With SevenNet-l3i5 (machine-learned potential), we obtain for ErGeTi (P4/nmm) a volume of the conventional unit cell of 124.1 Å³ and a number of formula units Z of 2.
Calculations on Hf₂Se₈SnZr (P2/m) with vdW-DF-C09 yield a volume of the conventional unit cell (Z = 1) of 299.8 Å³.
Calculations on Br₉P₂Rb₃ (P3̄m1) with r2SCAN+rVV10 yield a volume of the conventional unit cell of 431.9 Å³ and a number of atoms in the cell of 14.
With PET-OMat-S+D3(BJ) (machine-learned potential), we obtain for Ga2O3 (R-3) a volume of the conventional unit cell (hexagonal axes, 30 atoms) of 312.0 Å³.
Calculations on CdGeSr₂ (Fm3̄m) with r²SCAN yield a volume of the conventional unit cell (16 atoms) of 480.2 Å³ and a volume per atom of 30.01 Å³.
With PET-OMat-S (machine-learned potential), we obtain for AsIn₂Sb (Pmn2₁) a volume of the conventional unit cell of 264.1 Å³, a number of formula units Z of 2 and a volume per atom of 33.01 Å³.
With GGA-PBEsol, we obtain for K2SnAs2 (Ibam) a volume of the conventional unit cell of 666.5 Å³ and a number of atoms in the cell of 20.
Calculations on H₂HgO₄Sn (Pmc2₁) with MACE-MPA-0 (machine-learned potential) yield a volume of the conventional unit cell of 184.3 Å³, a number of formula units Z of 2 and a volume per atom of 11.52 Å³.
With r2SCAN+D3, we obtain for LuNi (Pnma) a volume of the conventional unit cell (Z = 4) of 144.7 Å³ and a volume per atom of 18.09 Å³.
With r²SCAN, we obtain for AgIn2Ga (P4/mmm) a volume of the conventional unit cell (Z = 1) of 84.72 Å³ and a volume per atom of 21.18 Å³.
Calculations on AlGeSi₂Ti₂ (C2) with r²SCAN yield a volume of the conventional unit cell of 180.5 Å³ and a number of formula units Z of 2.
Calculations on Al₅CuNi₄ (P4/mmm) with r²SCAN yield a volume of the conventional unit cell of 119.5 Å³, a number of atoms in the cell of 10 and a volume per atom of 11.95 Å³.
Calculations on CuCN (P63mc) with r²SCAN yield a volume of the conventional unit cell (Z = 2) of 70.74 Å³.
Calculations on La₃Si₂Zn₄ (P6̄2m) with OFR2 yield a volume of the conventional unit cell (9 atoms) of 193.7 Å³ and a volume per atom of 21.52 Å³.
Calculations on Cu₄GeO₁₂SiSn₂ (R3) with MACE-MPA-0 (machine-learned potential) yield a volume of the conventional unit cell (hexagonal axes, 60 atoms) of 627.1 Å³.
Calculations on GeO₈Si₂Zr (P3m1) with r²SCAN yield a volume of the conventional unit cell of 248.2 Å³ and a number of formula units Z of 1.
With r²SCAN, we obtain for Ba₄Ga₃Ni (Pmm2) a volume of the conventional unit cell (8 atoms) of 263.8 Å³.
Calculations on F₆NiW (R3̄) with HSE yield a volume of the conventional unit cell (hexagonal axes) of 327.7 Å³ and a number of atoms in the cell of 24.
Calculations on BiSe (Fm-3m) with r2SCAN+rVV10 yield a volume of the conventional unit cell of 226.4 Å³ and a number of formula units Z of 4.
With r²SCAN, we obtain for CoSn (Pm-3m) a volume of the conventional unit cell (Z = 1) of 30.84 Å³.
Calculations on HfSe₆Ti (Pm) with r2SCAN+rVV10 yield a volume of the conventional unit cell of 181.7 Å³ and a number of formula units Z of 1.
Calculations on As₂O₈Sr₃ (R3̄m) with r²SCAN yield a volume of the conventional unit cell (hexagonal axes) of 542.5 Å³, a number of atoms in the cell of 39 and a volume per atom of 13.91 Å³.
With r²SCAN, we obtain for rhombohedral CsGeI₃ a volume of the conventional unit cell (hexagonal axes, 15 atoms) of 662.9 Å³.
Calculations on InAlSe3 (R3m) with r2SCAN+rVV10 yield a volume of the conventional unit cell (hexagonal axes) of 379.8 Å³, a number of formula units Z of 3 and a volume per atom of 25.32 Å³.
With r2SCAN+D3(BJ), we obtain for CuInTe2 (I-42d) a volume of the conventional unit cell (16 atoms) of 476.4 Å³ and a volume per atom of 29.77 Å³.
Calculations on Cl₂₆Mn₁₂Ni (P3̄) with r2SCAN+U yield a volume of the conventional unit cell (39 atoms) of 893.5 Å³.
Calculations on Cd₂S₂SeZn (Imm2) with Stillinger-Weber (force field) yield a volume of the conventional unit cell of 289.4 Å³, a number of atoms in the cell of 12 and a volume per atom of 24.12 Å³.
Calculations on Sr8RuIrO12 (R-3) with GGA-PBEsol yield a volume of the conventional unit cell (hexagonal axes, 66 atoms) of 959.7 Å³.
Calculations on AlAsO₄ (P2₁) with GGA-PBEsol yield a volume of the conventional unit cell of 179.1 Å³, a number of formula units Z of 2 and a volume per atom of 14.93 Å³.
Calculations on CsRbSn₂ (C2/c) with r²SCAN yield a volume of the conventional unit cell of 1500 Å³ and a number of formula units Z of 8.
Calculations on InMg₆Rh₅ (Immm) with r²SCAN yield a volume of the conventional unit cell of 372.7 Å³ and a number of formula units Z of 2.
Calculations on Mn2Ga2Ge (P-3m1) with GGA-PBEsol yield a volume of the conventional unit cell (5 atoms) of 71.92 Å³.